{"formula": "In3BF6", "sg": "Cmcm, No. 63", "case": "holes", "xc": "HSE06+SOC", "highest power factor over relaxation time (300 K) [×10¹⁰ W/(m K² s)]": 9.3, "highest power factor over relaxation time (600 K) [×10¹⁰ W/(m K² s)]": 18, "highest power factor over relaxation time (900 K) [×10¹⁰ W/(m K² s)]": 27}
{"formula": "SnBa2SbP", "sg": "P2_1/m, No. 11", "case": "holes", "xc": "HSE06+SOC", "highest power factor over relaxation time (300 K) [×10¹⁰ W/(m K² s)]": 6.2, "highest power factor over relaxation time (600 K) [×10¹⁰ W/(m K² s)]": 12, "highest power factor over relaxation time (900 K) [×10¹⁰ W/(m K² s)]": 16}
{"formula": "ZnK4P2", "sg": "R-3m, No. 166", "case": "holes", "xc": "r2SCAN+SOC", "remark": "The undoped crystal's own electrons and holes change the coefficient by 10 μV/K or more up to 10¹⁸ per cm³ at 900 K, and the second set's often at heavier doping and lower temperature too. Those values hang on the gap, and on giving electrons and holes the same relaxation time. r2SCAN usually makes a gap too narrow. HSE06 gives these bands a gap of 1.69 eV", "highest power factor over relaxation time (300 K) [×10¹⁰ W/(m K² s)]": 16, "highest power factor over relaxation time (600 K) [×10¹⁰ W/(m K² s)]": 17, "highest power factor over relaxation time (900 K) [×10¹⁰ W/(m K² s)]": 17}
{"formula": "GaInZnTeSe3", "sg": "P1, No. 1", "case": "electrons", "xc": "r2SCAN+SOC", "highest power factor over relaxation time (300 K) [×10¹⁰ W/(m K² s)]": 2.2, "highest power factor over relaxation time (600 K) [×10¹⁰ W/(m K² s)]": 8.9, "highest power factor over relaxation time (900 K) [×10¹⁰ W/(m K² s)]": 20}
{"formula": "HfGe2O6", "sg": "C2/c, No. 15", "case": "electrons", "xc": "HSE06+SOC", "highest power factor over relaxation time (300 K) [×10¹⁰ W/(m K² s)]": 3.1, "highest power factor over relaxation time (600 K) [×10¹⁰ W/(m K² s)]": 8.7, "highest power factor over relaxation time (900 K) [×10¹⁰ W/(m K² s)]": 16}
{"formula": "Al3InN4", "sg": "Cm, No. 8", "case": "holes", "xc": "r2SCAN+SOC", "highest power factor over relaxation time (300 K) [×10¹⁰ W/(m K² s)]": 12, "highest power factor over relaxation time (600 K) [×10¹⁰ W/(m K² s)]": 24, "highest power factor over relaxation time (900 K) [×10¹⁰ W/(m K² s)]": 39}
{"formula": "Sr3Ga3Ge2NbO14", "sg": "P321, No. 150", "case": "electrons", "xc": "r2SCAN+SOC", "highest power factor over relaxation time (with a coefficient of at least 100 microvolt per K, 300 K) [×10¹⁰ W/(m K² s)]": 6.3}
{"formula": "CaMgS2", "sg": "R-3m", "case": "electrons", "xc": "HSE06+SOC", "highest power factor over relaxation time (300 K) [×10¹⁰ W/(m K² s)]": 10, "highest power factor over relaxation time (600 K) [×10¹⁰ W/(m K² s)]": 29, "highest power factor over relaxation time (900 K) [×10¹⁰ W/(m K² s)]": 51}
{"formula": "In4Cu3AgTe8", "sg": "P1, No. 1", "case": "holes", "xc": "r2SCAN+SOC", "remark": "The undoped crystal's own electrons and holes change the coefficient by 10 μV/K or more up to 10¹⁸ per cm³ at 600 K and up to 10¹⁹ at 900 K, and the second set's often at heavier doping and lower temperature too. Those values, of which some even have their sign reversed, hang on the gap, and on giving electrons and holes the same relaxation time. r2SCAN usually makes a gap too narrow. HSE06 gives these bands a gap of 0.75 eV", "highest power factor over relaxation time (300 K) [×10¹⁰ W/(m K² s)]": 5.0, "highest power factor over relaxation time (600 K) [×10¹⁰ W/(m K² s)]": 14, "highest power factor over relaxation time (900 K) [×10¹⁰ W/(m K² s)]": 24}
{"formula": "ZnCdTe2", "sg": "Cm, No. 8", "case": "electrons", "xc": "r2SCAN+SOC", "highest power factor over relaxation time (300 K) [×10¹⁰ W/(m K² s)]": 1.3, "highest power factor over relaxation time (600 K) [×10¹⁰ W/(m K² s)]": 4.2, "highest power factor over relaxation time (900 K) [×10¹⁰ W/(m K² s)]": 10}
{"formula": "C14H6AgN7O3", "sg": "Cm", "case": "electrons", "xc": "HSE06+SOC", "highest power factor over relaxation time (300 K) [×10¹⁰ W/(m K² s)]": 10, "highest power factor over relaxation time (600 K) [×10¹⁰ W/(m K² s)]": 15, "highest power factor over relaxation time (900 K) [×10¹⁰ W/(m K² s)]": 15}
{"formula": "Ga2CuAsSe2", "sg": "I-4m2, No. 119", "case": "electrons", "xc": "HSE06+SOC", "highest power factor over relaxation time (with a coefficient of at least 100 microvolt per K, 600 K) [×10¹⁰ W/(m K² s)]": 3.2}
{"formula": "SnZnCu2Te2Se2", "sg": "Fmm2, No. 42", "case": "electrons", "xc": "HSE06+SOC", "highest power factor over relaxation time (with a coefficient of at least 100 microvolt per K, 300 K) [×10¹⁰ W/(m K² s)]": 2.2, "highest power factor over relaxation time (with a coefficient of at least 100 microvolt per K, 900 K) [×10¹⁰ W/(m K² s)]": 14}
{"formula": "C4H5ON2I", "sg": "P-1, No. 2", "case": "electrons", "xc": "r2SCAN+SOC", "highest power factor over relaxation time (300 K) [×10¹⁰ W/(m K² s)]": 16, "highest power factor over relaxation time (600 K) [×10¹⁰ W/(m K² s)]": 26, "highest power factor over relaxation time (900 K) [×10¹⁰ W/(m K² s)]": 33}
{"formula": "ScCl3", "sg": "R-3, No. 148", "case": "electrons", "xc": "r2SCAN+SOC", "remark": "The electrons are so heavy that they may hop rather than move in bands, which the calculation assumes", "highest power factor over relaxation time (300 K) [×10¹⁰ W/(m K² s)]": 22, "highest power factor over relaxation time (600 K) [×10¹⁰ W/(m K² s)]": 24, "highest power factor over relaxation time (900 K) [×10¹⁰ W/(m K² s)]": 22}
{"formula": "In2SrSe2S2", "sg": "Cccm, No. 66", "case": "holes", "xc": "HSE06+SOC", "highest power factor over relaxation time (300 K) [×10¹⁰ W/(m K² s)]": 10, "highest power factor over relaxation time (600 K) [×10¹⁰ W/(m K² s)]": 24, "highest power factor over relaxation time (900 K) [×10¹⁰ W/(m K² s)]": 34}
{"formula": "InHg2AgS4", "sg": "I-42m, No. 121", "case": "electrons", "xc": "HSE06+SOC", "highest power factor over relaxation time (300 K) [×10¹⁰ W/(m K² s)]": 1.3, "highest power factor over relaxation time (600 K) [×10¹⁰ W/(m K² s)]": 3.5, "highest power factor over relaxation time (900 K) [×10¹⁰ W/(m K² s)]": 6.4}
{"formula": "Al2Zn2S5", "sg": "P2_1, No. 4", "case": "electrons", "xc": "r2SCAN+SOC", "highest power factor over relaxation time (with a coefficient of at least 100 microvolt per K, 300 K) [×10¹⁰ W/(m K² s)]": 2.2}
{"formula": "CuLi2As", "sg": "P6_3/mmc, No. 194", "case": "electrons", "xc": "r2SCAN+SOC", "remark": "The undoped crystal's own electrons and holes change the coefficient by 10 μV/K or more up to 10²⁰ per cm³ at 300 K, up to 10²⁰ at 600 K and up to 10²¹ at 900 K, and the second set's often at heavier doping and lower temperature too. Those values, of which some even have their sign reversed, hang on the overlap, and on giving electrons and holes the same relaxation time. r2SCAN can close a real gap. HSE06 gives these bands no gap", "highest power factor over relaxation time (300 K) [×10¹⁰ W/(m K² s)]": 1.2, "highest power factor over relaxation time (600 K) [×10¹⁰ W/(m K² s)]": 3.0, "highest power factor over relaxation time (900 K) [×10¹⁰ W/(m K² s)]": 3.6}
{"formula": "Nb3LiO8", "sg": "C2/c, No. 15", "case": "holes", "xc": "r2SCAN+SOC", "highest power factor over relaxation time (300 K) [×10¹⁰ W/(m K² s)]": 11, "highest power factor over relaxation time (600 K) [×10¹⁰ W/(m K² s)]": 17, "highest power factor over relaxation time (900 K) [×10¹⁰ W/(m K² s)]": 18}
{"formula": "Ga4SbAs3", "sg": "P-43m, No. 215", "case": "electrons", "xc": "HSE06+SOC", "highest power factor over relaxation time (with a coefficient of at least 100 microvolt per K, 300 K) [×10¹⁰ W/(m K² s)]": 0.91, "highest power factor over relaxation time (with a coefficient of at least 100 microvolt per K, 600 K) [×10¹⁰ W/(m K² s)]": 2.8}
{"formula": "Cu2BaGeSeS3", "sg": "P1, No. 1", "case": "electrons", "xc": "HSE06+SOC", "highest power factor over relaxation time (300 K) [×10¹⁰ W/(m K² s)]": 2.7, "highest power factor over relaxation time (600 K) [×10¹⁰ W/(m K² s)]": 7.3, "highest power factor over relaxation time (900 K) [×10¹⁰ W/(m K² s)]": 13}
{"formula": "ScLaO2S", "sg": "P4mm, No. 99", "case": "holes", "xc": "HSE06+SOC", "highest power factor over relaxation time (300 K) [×10¹⁰ W/(m K² s)]": 8.6, "highest power factor over relaxation time (600 K) [×10¹⁰ W/(m K² s)]": 26, "highest power factor over relaxation time (900 K) [×10¹⁰ W/(m K² s)]": 43}
{"formula": "CaAlH5", "sg": "P21/c", "case": "holes", "xc": "r2SCAN+SOC", "highest power factor over relaxation time (with a coefficient of at least 100 microvolt per K, 300 K) [×10¹⁰ W/(m K² s)]": 4.1}
{"formula": "AgCSO3F3", "sg": "R-3", "case": "holes", "xc": "HSE06+SOC", "highest power factor over relaxation time (300 K) [×10¹⁰ W/(m K² s)]": 11, "highest power factor over relaxation time (600 K) [×10¹⁰ W/(m K² s)]": 16, "highest power factor over relaxation time (900 K) [×10¹⁰ W/(m K² s)]": 18}
{"formula": "Sr5Ca3Si4", "sg": "Pm", "case": "electrons", "xc": "r2SCAN+SOC", "remark": "The undoped crystal's own electrons and holes change the coefficient by 10 μV/K or more up to 10¹⁹ per cm³ at 900 K, and the second set's often at heavier doping and lower temperature too. Those values hang on the gap, and on giving electrons and holes the same relaxation time. r2SCAN usually makes a gap too narrow. HSE06 gives these bands a gap of 0.84 eV", "highest power factor over relaxation time (300 K) [×10¹⁰ W/(m K² s)]": 5.2}
{"formula": "GeIrTe", "sg": "P2_1/c, No. 14", "case": "holes", "xc": "r2SCAN+SOC", "remark": "The undoped crystal's own electrons and holes change the coefficient by 10 μV/K or more up to 10¹⁸ per cm³ at 900 K, and the second set's often at heavier doping and lower temperature too. Those values hang on the gap, and on giving electrons and holes the same relaxation time. r2SCAN usually makes a gap too narrow. HSE06 gives these bands a gap of 1.32 eV", "highest power factor over relaxation time (300 K) [×10¹⁰ W/(m K² s)]": 17, "highest power factor over relaxation time (600 K) [×10¹⁰ W/(m K² s)]": 48, "highest power factor over relaxation time (900 K) [×10¹⁰ W/(m K² s)]": 72}
{"formula": "Ni3Ti-type Pt3Ti", "case": "electrons", "xc": "r2SCAN+SOC", "remark": "The undoped crystal's own electrons and holes change the coefficient by 10 μV/K or more up to 10²¹ per cm³ at 300 K, up to 10²¹ at 600 K and up to 10²¹ at 900 K, and the second set's often at heavier doping and lower temperature too. Those values, of which some even have their sign reversed, hang on the overlap, and on giving electrons and holes the same relaxation time. HSE06 gives these bands no gap", "highest power factor over relaxation time (300 K) [×10¹⁰ W/(m K² s)]": 4.1, "highest power factor over relaxation time (600 K) [×10¹⁰ W/(m K² s)]": 2.4}
{"formula": "TiP2O6F2", "sg": "P-3m1, No. 164", "case": "electrons", "xc": "HSE06+SOC", "highest power factor over relaxation time (300 K) [×10¹⁰ W/(m K² s)]": 8.5, "highest power factor over relaxation time (600 K) [×10¹⁰ W/(m K² s)]": 28, "highest power factor over relaxation time (900 K) [×10¹⁰ W/(m K² s)]": 47}
{"formula": "Zn4SeS3", "sg": "R3m", "case": "holes", "xc": "HSE06+SOC", "highest power factor over relaxation time (300 K) [×10¹⁰ W/(m K² s)]": 3.6, "highest power factor over relaxation time (600 K) [×10¹⁰ W/(m K² s)]": 9.6, "highest power factor over relaxation time (900 K) [×10¹⁰ W/(m K² s)]": 17}
{"formula": "Cu2La2O2TeSe", "sg": "P4mm, No. 99", "case": "holes", "xc": "HSE06+SOC", "highest power factor over relaxation time (with a coefficient of at least 100 microvolt per K, 600 K) [×10¹⁰ W/(m K² s)]": 15}
{"formula": "CsCaN3O6", "sg": "R3, No. 146", "case": "electrons", "xc": "r2SCAN+SOC", "remark": "The electrons are so heavy that they may hop rather than move in bands, which the calculation assumes", "highest power factor over relaxation time (300 K) [×10¹⁰ W/(m K² s)]": 11, "highest power factor over relaxation time (600 K) [×10¹⁰ W/(m K² s)]": 11, "highest power factor over relaxation time (900 K) [×10¹⁰ W/(m K² s)]": 8.4}